DFT results

Crystal  Space group  Functional  Remark  Result
chalcopyrite ZnSiAs2  -  derived from a search for surface states (r2SCAN)  may differ on a face or cut of like energy  fraction of the bulk semilocal band gap retained at the surface 47 %
Rh3Zr2Y  P4/mmm  r2SCAN  -  width of the hyperbolic frequency range 0.00 eV; mean imaginary dielectric constant ε₂ due to interband transitions at wavelengths of 800 to 2500 nm 26